Q: What does r2SCAN0 give for tetragonal Ca2AsCl in P4/mmm, no. 123?
A: The cell volume is 102.6 Å³ and the number of atoms in the cell is 4.

Q: What does PBEsol give for Mo2GeC in P-4m2?
A: The cell volume (4 atoms) is 62.33 Å³.

Task: estimate the r²SCAN result for rhombohedral Sn5SiN8 in R-3m, no. 166.
Answer: cell volume (hexagonal axes) 518.0 Å³ and number of formula units Z 3

Q: What does r2SCAN+U give for tetragonal TiIrF5 in P4/mmm, no. 123?
A: The cell volume is 450.8 Å³ and the number of formula units Z is 4.

Q: What does r2SCAN+rVV10 give for monoclinic ScSb3Te6 in C2/m, no. 12?
A: The cell volume is 1297 Å³, the number of atoms in the cell is 40 and the volume per atom is 32.43 Å³.

Q: What does HSE06 give for orthorhombic PtSeO4 in Cmcm, no. 63?
A: The cell volume (Z = 4) is 286.0 Å³.

Q: What does N12 give for rhombohedral Al6BAs7 in R3m, no. 160?
A: The cell volume (hexagonal axes, 42 atoms) is 884.5 Å³.

Q: What does BEEF-vdW give for tetragonal Zr2TaGe2 in P4/mbm, no. 127?
A: The cell volume is 185.6 Å³ and the number of atoms in the cell is 10.

Task: estimate the r2SCAN+rVV10 result for monoclinic MnRhSb6 in C2/m, no. 12.
Answer: cell volume 820.2 Å³ and number of atoms in the cell 32

Q: What does PBEsol+D3(BJ) give for rhombohedral Sr2SI2 in R-3m, no. 166?
A: The cell volume (hexagonal axes, Z = 3) is 505.9 Å³.

Q: What does PBEsol give for orthorhombic MnFe2PtCo8 in Pmm2, no. 25?
A: The cell volume is 131.3 Å³ and the number of atoms in the cell is 12.

Q: What does MS-PBEl give for CaMgHfZrN4 in P2/m?
A: The cell volume is 99.89 Å³ and the number of formula units Z is 1.

Task: estimate the PBEsol result for orthorhombic In3AlSb4 in Amm2, no. 38.
Answer: cell volume 531.7 Å³, number of formula units Z 2 and volume per atom 33.23 Å³

Q: What does GFN1-xTB (tight binding) give for hexagonal diamond silicon?
A: The cell volume (4 atoms) is 88.11 Å³.

Q: What does r²SCAN give for monoclinic Ga4SiO8 in C2/m, no. 12?
A: The cell volume (Z = 2) is 271.7 Å³.

Q: What does PBEsol give for trigonal CdTiWO6 in P-31c, no. 163?
A: The cell volume is 216.9 Å³ and the number of formula units Z is 2.